Calculated properties

MgZn5S4Te2 (P3m1, No. 156) / PET-OMAD-S (machine-learned potential) / cell volume (12 atoms) 270.8 Å³
tetragonal SrSnO3 (I4/mcm) / GGA-PBEsol / conventional cell volume 265.3 Å³ / number of atoms in the cell 20
ordered NbCoSi0.75Ge0.25 (P-43m, No. 215) / GGA-PBEsol / unit cell volume 174.6 Å³ / number of atoms in the cell 12 / volume per atom 14.55 Å³
ordered TaW0.8Mo0.2 (P4/mmm, No. 123) / r2SCAN+rVV10 / unit cell volume 166.1 Å³ / number of atoms in the cell 10
LiYPd2 (Fm-3m) / GGA-PBE / conventional cell volume 295.4 Å³ / number of formula units Z 4
Ti3Al2Cu (P-3m1, No. 164) / MACE-MPA-0 (machine-learned potential) / cell volume 93.89 Å³ / number of atoms in the cell 6 / volume per atom 15.65 Å³
WMoS8 (Amm2) / vdW-DF-cx / conventional cell volume (60 atoms) 1212 Å³
CaY2ThTe6 (Fdd2, No. 43) / r2SCAN+rVV10 / cell volume 2877 Å³ / number of formula units Z 8
LiN3 (R-3m, No. 166) / MS1 / unit-cell volume (hexagonal axes) 133.1 Å³ / number of atoms in the cell 12
Mg2IrCu3 (R-3m, No. 166) / HSE / cell volume (hexagonal axes) 265.9 Å³ / number of formula units Z 3 / volume per atom 14.77 Å³
Cs3RbNa2P2 (P3m1) / GGA-PBEsol / unit-cell volume (8 atoms) 290.4 Å³ / volume per atom 36.30 Å³
ordered Cs2NaSb0.5P0.5 (P-6m2, No. 187) / N12 / volume of the conventional unit cell 339.2 Å³ / number of atoms in the cell 8